PBE+D3(BJ) run on 1T-HfSe2 (P-3m1, trigonal) finished: unit cell volume (3 atoms) = 72.63 Å³
HSE06+D3 run on C22F14 (P21/c) finished: unit cell volume = 809.0 Å³, number of atoms in the cell = 72
PBE run on Ag3Bi2ScSe6 (P-3m1) finished: unit cell volume = 291.1 Å³, number of atoms in the cell = 12, volume per atom = 24.26 Å³
LDA run on MoRh2Zn (P4/mmm, tetragonal) finished: unit cell volume (4 atoms) = 53.99 Å³
GFN1-xTB (tight binding) run on AlB3N2P2 (P3m1) finished: unit cell volume (8 atoms) = 95.62 Å³, volume per atom = 11.95 Å³
r²SCAN+D3(BJ) run on BaPtCd3 (I4mm, tetragonal) finished: unit cell volume = 253.9 Å³, number of atoms in the cell = 10
r2SCAN run on MnNi2Ga3 (P4/mmm) finished: unit cell volume = 75.72 Å³, number of atoms in the cell = 6, volume per atom = 12.62 Å³
SevenNet-0 (machine-learned potential) run on CaAg2SiSe4 (I-42m, tetragonal) finished: unit cell volume = 395.5 Å³, number of atoms in the cell = 16
PET-OMAD-S (machine-learned potential) run on VW (Pm-3m, cubic) finished: unit cell volume (2 atoms) = 28.43 Å³, volume per atom = 14.21 Å³
HISS run on CaAuP (P6_3/mmc, hexagonal) finished: unit cell volume = 124.7 Å³, number of formula units Z = 2
PBEsol run on ordered SrMn2Sn0.5Si1.5 (Amm2, orthorhombic) finished: unit cell volume = 361.7 Å³, number of atoms in the cell = 20
rev-vdW-DF2 run on Li2TiI6 (P-31m) finished: unit cell volume = 288.1 Å³, number of atoms in the cell = 9
rVV10 run on W2Ta2S3Te3Se2 (P3m1) finished: unit cell volume = 274.3 Å³, number of formula units Z = 1
r²SCAN+U run on Rb2TlCrF6 (Fm-3m, cubic) finished: unit cell volume (40 atoms) = 736.0 Å³
PBEsol run on Mg4S2SeTe (Pm) finished: unit cell volume = 206.5 Å³, number of atoms in the cell = 8
LDA run on InAlGa2AsSb3 (Pm, monoclinic) finished: unit cell volume = 223.3 Å³, number of formula units Z = 1, volume per atom = 27.91 Å³
PET-MAD-S 1.6 (machine-learned potential) run on Ta3Si (I-4, tetragonal) finished: unit cell volume (32 atoms) = 537.0 Å³
r²SCAN+SOC run on HfRhZn2 (Cmm2, orthorhombic) finished: unit cell volume (8 atoms) = 125.9 Å³
LDA run on Ge2Ga2Se5 (P-3m1, trigonal) finished: unit cell volume (Z = 1) = 188.5 Å³
r2SCAN run on Si4C3Ge (Pm, monoclinic) finished: unit cell volume = 198.7 Å³, number of atoms in the cell = 16, volume per atom = 12.42 Å³
r²SCAN+rVV10 run on Ba2SiTe4 (P2_1/m, monoclinic) finished: unit cell volume (14 atoms) = 519.1 Å³, volume per atom = 37.08 Å³
r2SCAN run on VFeCoRh (I-4m2, tetragonal) finished: unit cell volume = 100.4 Å³, number of formula units Z = 2
r²SCAN+rVV10 run on K4Tl3Br8 (C2/m, monoclinic) finished: unit cell volume = 1060 Å³, number of formula units Z = 2
r2SCAN run on TiIr2Ga (I4/mmm) finished: unit cell volume = 114.5 Å³, number of formula units Z = 2